Task: estimate the DFT-r2SCAN result for cubic Mn2FeGe in No. 216.
Answer: magnetic moment 0.00 μB per formula unit

Task: estimate the HSE12 result for tetragonal TbNi2B2C in No. 139 (remark: other calculations of this phase find no net moment).
Answer: magnetic moment 6.60 μB/formula unit

Q: What does TM give for trigonal NbMoSe3Te in No. 156 (remark: doubtful: a missing or small moment may come from starting with too little spin, or none)?
A: The total magnetic moment per formula unit is 0.03 μB.

Q: What does DFT-r2SCAN give for orthorhombic LaMgSi2 in No. 63?
A: The total spin moment per formula unit is 0.00 μB.

Q: What does HISS give for TaIrCoAl in R3m?
A: The total magnetic moment is 0.00 μB/formula unit.

Q: What does DFT-r2SCAN give for RhIr2Pt2 in I4/mmm?
A: The total magnetic moment per formula unit is 0.9 μB.

Task: estimate the DFT-HSE06 result for orthorhombic Mn3Co4Ru2Bi3 in No. 44 (remark: another spin order may be lower).
Answer: net magnetisation per formula unit 18.92 μB

Task: estimate the DFT-PBEsol result for MnNF in Pmn21 (remark: another spin order may be lower).
Answer: magnetic moment per formula unit 1.96 μB

Task: estimate the r2SCAN+rVV10 result for Cd2GeTe4 in I-4.
Answer: net magnetic moment 0.00 μB/formula unit

Q: What does DFT-r2SCAN give for tetragonal Ti4TaC3N2 in No. 139?
A: The total magnetic moment is 0.00 μB per formula unit.

Q: What does DFT-r2SCAN give for orthorhombic MgHf2O5 in No. 63?
A: The total spin moment is 0.00 μB per formula unit.

Task: estimate the r2SCAN+rVV10 result for Mg3Se4 in P-421m.
Answer: net magnetisation per formula unit 0.00 μB

Task: estimate the TM result for monoclinic CoFePdNi in No. 10 (remark: another spin order may be lower).
Answer: total spin moment 5.65 μB per formula unit

Task: estimate the r2SCAN+rVV10 result for monoclinic AlBSF4 in No. 4.
Answer: magnetic moment 0.00 μB per formula unit

Task: estimate the DFT-r2SCAN result for rhombohedral PdCo3 in No. 166.
Answer: magnetic moment per formula unit 6.09 μB

Task: estimate the r2SCANh result for triclinic Cs7CaTe5F23 in No. 2.
Answer: net moment per formula unit 0.00 μB